Computed values

Compound	Space group	System	Functional	Remark	Result
Tl2CeP2S7	P21/c	-	r2SCAN+D3	D3 may have made this false	theoretical min. direct gap 0.94 eV
LaTa<sub>3</sub>O<sub>9</sub>	Pnma, #62	antisite lanthanum on the tantalum sublattice, site 8d at 0.22 0.0 0.28	HSE06 hybrid DFT	-	ε(2+/2-) − E<sub>v</sub> 1.22 eV; E<sub>c</sub> − ε(2+/2-) 3.07 eV
YOs2P2	I4/mmm	-	r2SCAN+rVV10	-	E<sub>form</sub> -0.9 eV atom⁻¹
CaAgSbTe<sub>3</sub>	P2<sub>1</sub>/m, #11	calcium vacancy, in the growth that favours it most	r2SCAN+rVV10 with HSE06 band edges	-	formation energy ΔE<sub>f</sub> with the Fermi level at the center of the bandgap -0.33 eV
Mg<sub>2</sub>FeTaO<sub>6</sub>	R3, #146	at 300 K	r2SCAN+U	-	lattice thermal conductivity along the a axis 7.6 W m⁻¹ K⁻¹; phonon thermal conductivity along b 7.6 W m⁻¹ K⁻¹; κ<sub>L</sub>,c 8.0 W m⁻¹ K⁻¹
Ho<sub>3</sub>Zr<sub>2</sub>Al<sub>4</sub>	P6<sub>3</sub>/mcm, #193	-	r2SCAN meta-GGA	-	elastic shear modulus 43 GPa; modulus of elasticity 109 GPa
Tl<sub>3</sub>SO<sub>3</sub>F<sub>3</sub>	R3, #146	-	r2SCAN meta-GGA	-	photon energy at which the absorption coefficient reaches 10 μm⁻¹ 2.478 eV; power reflection coefficient at 589 nm 11.87 %; RI at 589 nm 2.051; absorption index k at 589 nm 0.000; RI at 193 nm 1.988; absorption index k at 193 nm 0.649
BeHg3TeS3	R3m	-0.8% uniaxial strain along [1-100]	r2SCAN meta-GGA	-	total energy per atom referenced to zero strain 0.231 meV atom⁻¹; uniaxial stress σ (positive in tension) -0.371 GPa
CaCuIn<sub>2</sub>	Cmcm, #63	-	r2SCAN meta-GGA	-	DOS within ~0.2 eV of E<sub>F</sub> 0.307 states/eV per atom
TlNiO<sub>3</sub>(100) surface	Pnma, #62	outermost layer 2 O, subsurface TlO	r2SCAN meta-GGA	-	surface energy γ 1.2 J/m2
Li2MgSnS4	I-4	-	HSE06 hybrid DFT	-	theoretical electronic band gap 3.6 eV
Ba<sub>2</sub>Bi<sub>2</sub>O<sub>2</sub>Te<sub>3</sub>	C2/m, #12	at 600 K	r2SCAN+rVV10	-	κ<sub>ph</sub> 0.83 W m⁻¹ K⁻¹; lattice thermal conductivity without isotope scattering 0.83 W m⁻¹ K⁻¹; lattice thermal conductivity at a grain size of 100 nm 0.73 W m⁻¹ K⁻¹; lattice thermal diffusivity α<sub>L</sub> 0.61 mm²/s; volumetric heat capacity at constant volume 1.36 MJ/(m³ K); specific-heat-weighted anharmonic phonon linewidth in percent of frequency 4.1
Cu2CdSnS3Se	Cm	Cm order with 67% unlike pairs	r2SCAN meta-GGA	-	cell parameter a 7.985 Å; unit-cell parameter b 7.992 Å; unit-cell edge length c 6.789 Å; mass density 5.031 g/cm^3; mean NN distance 2.368 Å
LaY<sub>3</sub>Mn<sub>4</sub>Si<sub>4</sub>	P4mm, #99	-	r2SCAN meta-GGA	-	EFG V<sub>zz</sub> (La) 1.51 ×10²¹ V/m²; quadrupole asymmetry parameter for lanthanum 0.00; absolute value of eQV_zz/h at the lanthanum nucleus 7.53 MHz; highest-frequency La NQR line 1.61 MHz
CuPd<sub>2</sub>In<sub>3</sub>	P4/mmm, #123	-	SG4	-	cell volume per atom 17 Å3/atom
Sc3Cu3Sb4	I-43d	-	r2SCAN meta-GGA	-	elastic shear modulus 47.4 GPa; modulus of elasticity 120 GPa; Poisson's ratio 0.27; mass density 6.75 g/cm^3; bulk modulus of elasticity 86.8 GPa; elastic anisotropy index Aᵁ 0.03
CaPdCu<sub>4</sub>	F-43m, #216	-	r2SCAN meta-GGA	-	cell volume per atom 14 Å3/atom
Na4VO4(OH)	Pnma	-	r2SCAN meta-GGA	-	single-axis rms displacement u<sub>rms</sub> (Na, 298 K) 0.134 Å; single-axis rms displacement u<sub>rms</sub> (V, 298 K) 0.088 Å; single-axis rms displacement u<sub>rms</sub> (O, 298 K) 0.124 Å; single-axis rms displacement u<sub>rms</sub> (H, 298 K) 0.195 Å
InCrTe<sub>2</sub>	R-3m, #166	-	r2SCAN+rVV10	-	In-5s N(E<sub>F</sub>) per eV per In atom 0.11; In-5p N(E<sub>F</sub>) per eV per In atom 0.31; Cr-3d N(E<sub>F</sub>) per eV per Cr atom 1.08; Te-5s N(E<sub>F</sub>) per eV per Te atom 0.093; Te-5p N(E<sub>F</sub>) per eV per Te atom 0.34
CdIn4As4Se	R3m	(11-20) surface, 4.3 Å film	HSE06 hybrid DFT	-	theoretical minimum direct energy gap 2.182 eV
Sr<sub>2</sub>Au<sub>3</sub>GaSn<sub>4</sub>	P-4m2, #115	-	r2SCAN meta-GGA	-	Sr-4d N(E<sub>F</sub>) per eV per Sr atom 0.23; Au-5d N(E<sub>F</sub>) per eV per Au atom 0.089; Ga-4s N(E<sub>F</sub>) per eV per Ga atom 0.088; Ga-4p N(E<sub>F</sub>) per eV per Ga atom 0.16; Sn-5s N(E<sub>F</sub>) per eV per Sn atom 0.054; Sn-5p N(E<sub>F</sub>) per eV per Sn atom 0.40
La4O4Se3	Amm2	-	r2SCAN shifted to the HSE06 gap	-	theoretical absorption edge offset above E<sub>g</sub> 0.04 eV; optical absorption edge at 10 μm⁻¹ (direct transitions only) 2.35 eV; α<sub>dir</sub>(589 nm) 0.00 per μm; photovoltaic efficiency limit of a 0.5 μm film from direct optical transitions 16.4 %
K₂HgSnTe₂Se₂	Fmm2	-	HSE06 hybrid DFT	-	theoretical min. direct gap 1.69 eV; theoretical energy gap including spin-orbit interaction 1.60 eV; theoretical E<sub>g</sub>^dir (with SOC) 1.69 eV
Rb<sub>2</sub>SrCl<sub>4</sub>	Pbam, #55	-	r2SCAN+rVV10 shifted to the HSE06 gap	-	optical absorption edge at 1 μm⁻¹ (direct transitions only) 6.44 eV; theoretical absorption edge offset above E<sub>g</sub> 0.08 eV; optical absorption edge at 10 μm⁻¹ (direct transitions only) 7.48 eV; α<sub>dir</sub>(589 nm) 0.00 per μm; photovoltaic efficiency limit of a 0.5 μm film from direct optical transitions 0.0 %